First-principles data

DFT-r2SCAN gives the (01-12) facet of K1 Se1 Te2 Th2 in No. 164 a surface formation energy of 0.47 J m⁻².
DFT-PBEsol gives the (11-20) surface of SrAuAg in P-6m2 (7.1 Å film) a surface formation energy of 0.85 J m⁻².
DFT-r2SCAN gives the (101) surface of MnAl3 in I4/mmm (ending in half a plane of Al over Al and Mn) a surface formation energy of 1.33 J m⁻².
DFT-r2SCAN predicts that the (010) surface of ZnTi2O4F2 in C2 has a surface formation energy of 0.76 J m⁻².
DFT-r2SCAN predicts that the (10-10) facet of Mn6 Sc1 Si6 in No. 191 has a surface formation energy of 1.85 J m⁻².
HSE03+SOC gives the (100) facet of Ge3 La1 Ru1 in No. 107 (8.8 Å thick layer) (remark: doubtful: it includes the strain energy of another functional's geometry) a surface formation energy of 1.20 J m⁻².
DFT-r2SCAN gives the (201) facet of Al2 Ga3 Mn2 Ni8 Si1 in No. 99 a surface formation energy of 1.69 J m⁻².
r²SCAN+rVV10 predicts that the (001) surface of CrSeBr in Pmmn has a surface formation energy of 0.13 J m⁻².